When TiSnPt2S8 (P2/m) is calculated with LDA (remark: doubtful: it relaxed to a cell whose proportions differ from the given one's by over 8%), the unit cell volume is 218.0 Å³ and the number of formula units Z is 1. When Au4PdSn3 (Pmm2) is calculated with LDA (remark: doubtful: it relaxed to a cell whose proportions differ from the given one's by over 8%), the unit cell volume (8 atoms) is 165.1 Å³ and the volume per atom is 20.63 Å³. When PbCdS2 (P-6m2) is calculated with PBE+D3(BJ), the unit cell volume (8 atoms) is 248.6 Å³ and the volume per atom is 31.08 Å³. When Cs2NaFeCl6 double perovskite (Fm-3m) is calculated with PBE, the unit cell volume is 1167 Å³ and the number of atoms in the cell is 40. We ran MACE-MPA-0+D3(BJ) (machine-learned potential) on TiPtS4 (P3m1) and found that its unit cell volume is 114.6 Å³ and its number of atoms in the cell is 6. We ran HSE06 on corundum-type Mg4Ta2O9 (P-3c1) and found that its unit cell volume is 322.5 Å³, its number of formula units Z is 2 and its volume per atom is 10.75 Å³. When Mn3C4 (Immm) is calculated with MACE-MPA-0 (machine-learned potential), the unit cell volume is 113.8 Å³ and the number of formula units Z is 2. When Na2Ga2S3Se (R3m) is calculated with r2SCAN+D3(BJ), the unit cell volume (hexagonal axes) is 606.8 Å³ and the number of formula units Z is 3. When GeHfO3 (Pm-3m) is calculated with MACE-MPA-0 (machine-learned potential), the unit cell volume is 69.08 Å³ and the number of formula units Z is 1. We ran PBE on La2PTe (R-3m) and found that its unit cell volume (hexagonal axes, 12 atoms) is 368.6 Å³. We ran BLYP on In2VCS (P-6m2) and found that its unit cell volume is 106.4 Å³ and its number of atoms in the cell is 5. We ran PBEsol on Ga2In2P3As (Cc) and found that its unit cell volume is 746.5 Å³, its number of formula units Z is 4 and its volume per atom is 23.33 Å³. When C11H15N3O3S (P-1) is calculated with r2SCAN+rVV10, the unit cell volume (Z = 2) is 580.1 Å³. When Ni3Zn5O8 (P3m1) is calculated with PBE+U, the unit cell volume is 196.8 Å³ and the number of formula units Z is 1. We ran SevenNet-l3i5 (machine-learned potential) on Sc4IrNi2 (R-3m) and found that its unit cell volume (hexagonal axes) is 387.4 Å³ and its number of formula units Z is 3. We ran HSE06 on Sr2Zn3O5 (Immm) and found that its unit cell volume is 259.6 Å³ and its number of atoms in the cell is 20.